WC gives AgCu2In2Ni (P3m1, No. 156) a unit cell volume of 91.69 Å³, a number of formula units Z of 1 and a volume per atom of 15.28 Å³. r²SCAN predicts that In4MnSr (Cmcm, No. 63) has a volume of the conventional unit cell of 614.6 Å³, a number of formula units Z of 4 and a volume per atom of 25.61 Å³. B3PW91 gives CaMg2P2 (P-3m1, No. 164) a unit cell volume (Z = 1) of 108.0 Å³. r²SCAN predicts that ScGe2SbSe2S3 (Cm) has a unit cell volume (18 atoms) of 440.3 Å³. PET-MAD-S 1.6 (machine-learned potential) gives C3TaZr2 (I4/mmm, No. 139) a volume of the conventional unit cell of 148.6 Å³ and a number of atoms in the cell of 12. HSE predicts that Ag6Si (R-3m, No. 166) has a conventional cell volume (hexagonal axes, 21 atoms) of 362.9 Å³. PBE+U gives Gd2O7Ti2 pyrochlore a unit cell volume of 1082 Å³ and a number of atoms in the cell of 88. r2SCAN+rVV10 gives Co3Fe3Si2 (P-4m2, No. 115) a volume of the unit cell of 86.16 Å³ and a number of formula units Z of 1. r2SCAN+rVV10 predicts that Pb3S2Se (C2/c, No. 15) has a unit cell volume (24 atoms) of 651.1 Å³ and a volume per atom of 27.13 Å³. GGA-PBEsol predicts that CuAu-ordered InGaSb2 (P-4m2) has a unit-cell volume (4 atoms) of 126.2 Å³. GGA-PBEsol gives CuLaSn (P6_3mc, No. 186) a unit cell volume of 142.1 Å³ and a number of atoms in the cell of 6. r²SCAN predicts that Ba3SrPd4Ag2 (C2) has a unit-cell volume of 524.8 Å³ and a number of formula units Z of 2. GGA-PBEsol gives Ti2Sb (Pnma) a unit cell volume (12 atoms) of 219.0 Å³. r²SCAN gives SrMn3O4 (Cmmm) a volume of the conventional unit cell of 218.2 Å³ and a number of atoms in the cell of 16. r²SCAN gives TiRu2Ni (P4/mmm) a unit cell volume of 52.47 Å³, a number of atoms in the cell of 4 and a volume per atom of 13.12 Å³. GGA-PBEsol gives L10 IrV a unit cell volume of 26.91 Å³, a number of formula units Z of 1 and a volume per atom of 13.46 Å³.